Crystal  Symmetry  Case  Theory  Remark  Result
BN2Ta5  R-3m  -  r2SCAN  -  volume 12.9 Å³/atom
NpS5Tl5  P-1  -  r2SCAN+rVV10  -  energy above hull 110 meV/atom; cohesive energy 3.65 eV/atom; density 7.62 g/cm³; formation energy with spin-orbit coupling -0.680 eV/atom
CNi6Sc2  P4/mmm  -  r2SCAN  -  volume 11.8 Å³/atom
Si2WZr2  P4/mbm  -  r2SCAN  -  mean Bader basin volume (Zr) 13.6 Å³; mean Bader basin volume (W) 21.4 Å³; mean Bader basin volume (Si) 18.2 Å³
CaGa2O4  P21/c  Ga on Ca's site, site 4e at 0.46 0.24 0.15, in the growth that favours it most  r2SCAN with HSE06 band edges  further charges may be stable  formation energy with Fermi level at valence band top (charge +1) -1.93 eV; formation energy with Fermi level at valence band top (charge 0) 2.05 eV; formation energy with Fermi level at valence band top (charge -1) 6.03 eV
ScRh2Al  Fm-3m  (111) surface, ending in Sc over Rh  r2SCAN  -  work function 2.71 eV
AsS5W  C2/c  -  r2SCAN  -  energy of formation -0.18 eV/atom
BiC2PZr4  P-6m2  -  r2SCAN  -  wavelength (dip in reflectance) 430 nm; reflectance (dip in reflectance) 37 %
Br3Cl3INb3S  P3m1  -  r2SCAN+rVV10 shifted to the HSE06 gap  -  calculated onset above band gap 0.00 eV; onset of direct absorption at 10 per μm 1.88 eV; direct absorption at 589 nm 6.5 per μm; efficiency of an ideal solar cell 0.5 μm thick by direct absorption 28.0 %
orthorhombic CoGeMn  -  -  PBEsol  -  volume 12.3 Å³/atom
beta-NbPt3  -  Bi_{Nb} defect (site 2 of 2), 1 in every 8 substituted  HSE06  -  substitution energy 3.00 eV
Rh5SiTi2  Pbam  -  r2SCAN  -  mean Bader basin volume (Ti) 8.8 Å³; mean Bader basin volume (Rh) 16.2 Å³; mean Bader basin volume (Si) 10.7 Å³
Br2Sn  Pnma  -  r2SCAN+rVV10 shifted to the HSE06 gap  -  refractive index at 589 nm (along a) 2.46; refractive index at 589 nm (along b) 2.58; refractive index at 589 nm (along c) 2.57
P63/mmc Ru(10-11) deposited on Fm-3m SrO(100)  -  -  r2SCAN+rVV10  this method failed a lab check: work of separation  work of separation 1.06 J/m²
aragonite CCaO3  Pnma  V_{O} defect, Wyckoff 8d, x = 0.09, y = 0.03, z = 0.82  DD-RSH-CAM  -  transition level above valence band (-1/-2) 7.50 eV; transition level below conduction band (-1/-2) 1.55 eV
CeNbO4(010) slab  C2/c  outermost layer 2 O, subsurface Ce, from the bulk band edges  r2SCAN+U  -  surface ionization energy 4.47 eV